First-principles data

We ran MS1 on a Rh-for-Si substitution (Rh_Si) (4-fold site) in benitoite-type BaSi4O9 (1 in every 8 substituted) and found that its net magnetic moment of the simulation cell (spin only) is 0.999 Bohr magnetons and its largest local spin magnetic moment μ_spin is 0.536 Bohr magnetons.
We ran r²SCAN+D3(BJ)-ATM on ZnAg5Nb2S8 (C222) (pair in the far arrangement) and found that its net magnetic moment of the simulation cell (spin only) is 2 Bohr magnetons and its largest local spin magnetic moment μ_spin is 0.293 Bohr magnetons.
We ran vdW-DF-cx on a Sb-for-Bi substitution (Sb_Bi) in bismuth iron oxide (R-3) (1 in every 8 substituted) and found that its net magnetic moment of the simulation cell (spin only) is 0.000 Bohr magnetons and its largest local spin magnetic moment μ_spin is 3.758 Bohr magnetons.
We ran r²SCAN on a W-for-Cd substitution (W_Cd) in cinnabar cadmium(II) telluride (P3_121) (1 in every 12 substituted) (remark: doubtful: the moment doesn't fit the electron count, so bands are partly filled on this k-mesh) and found that its net magnetic moment of the simulation cell (spin only) is 2.111 Bohr magnetons and its largest local spin magnetic moment μ_spin is 1.664 Bohr magnetons.
When a Nb-for-Ge substitution (Nb_Ge) in kesterite Cu2ZnGeTe4 (1 in every 4 substituted) is calculated with GGA-PBEsol (remark: doubtful: the moment doesn't fit the electron count, so bands are partly filled on this k-mesh), the net magnetic moment of the simulation cell (spin only) is 0.704 Bohr magnetons and the largest local spin magnetic moment μ_spin is 0.527 Bohr magnetons.
When a P-for-Te substitution (P_Te) (site 3 of 3) in a sheet of Sb4STe5 (1 in every 10 substituted) is calculated with r²SCAN (remark: doubtful: the moment doesn't fit the electron count, so bands are partly filled on this k-mesh), the net magnetic moment of the simulation cell (spin only) is 0.550 Bohr magnetons and the largest local spin magnetic moment μ_spin is 0.126 Bohr magnetons.
When a neutral S-on-In antisite defect (S_In) (site 8 of 8) in In8Te3Se3S2 (Pm) (32 atoms per supercell) is calculated with r²SCAN+D3(BJ), the net magnetic moment of the simulation cell (spin only) is 1 Bohr magnetons and the largest local spin magnetic moment μ_spin is 0.429 Bohr magnetons.